r2SCAN+U gives LaV(PO4)2 (C2) a unit cell volume of 302.2 Å³ and a number of atoms in the cell of 24.
PBEsol gives Bi2In3K3 (P-6m2) a conventional cell volume (8 atoms) of 289.7 Å³.
PET-MAD-S 1.6 (machine-learned potential) gives Be2Mg3SSe4 (I-4m2) a volume of the conventional unit cell (20 atoms) of 433.1 Å³ and a volume per atom of 21.66 Å³.
r2SCAN predicts that Ag2HN (R3m) has a unit cell volume (hexagonal axes, 12 atoms) of 159.1 Å³.
MEAM (force field) predicts that face-centered cubic Ti has a unit cell volume (4 atoms) of 70.60 Å³.
SCAN+rVV10 predicts that CPbSiSn (P3m1) has a unit-cell volume of 87.88 Å³ and a number of atoms in the cell of 4.
r2SCAN+rVV10 gives FeB (Cmcm) a unit cell volume of 64.09 Å³ and a number of atoms in the cell of 8.
LDA gives CaCl4Mg (P4/mmm) a conventional cell volume (Z = 1) of 129.1 Å³.
r2SCAN+rVV10 predicts that La2SnTe3 (P4_2/nmc) has a unit-cell volume of 379.0 Å³, a number of formula units Z of 2 and a volume per atom of 31.58 Å³.
PBEsol gives RuB2 (Pmmn) a unit cell volume (Z = 2) of 53.12 Å³ and a volume per atom of 8.853 Å³.
HSE06 predicts that CS2 (I-42d) has a cell volume (12 atoms) of 185.8 Å³ and a volume per atom of 15.48 Å³.
r2SCAN predicts that ordered In2Sn0.5Si0.5O5 (Amm2) has a cell volume V (32 atoms) of 420.9 Å³.